{"compound": "PtMn4", "space_group": "I4/m", "method": "GGA-PBEsol", "remark": "not the ground state; doubtful: two programs disagree under PBEsol", "reflectance at 589 nm [%]": 70.95, "extinction coefficient at 589 nm": 5.418, "extinction coefficient at 193 nm": 2.378}
{"compound": "14H-silicon carbide", "method": "r²SCAN", "mean longitudinal polar phonon [meV]": 121}
{"compound": "B1 P1 Si2", "space_group": "No. 122", "method": "mBEEF", "remark": "doubtful", "electron effective mass [m_e]": 0.31}
{"compound": "ordered Hf0.5Zr0.5NiCuIn", "space_group": "No. 115", "method": "r²SCAN", "states at the Fermi level [per eV per atom]": 0.38}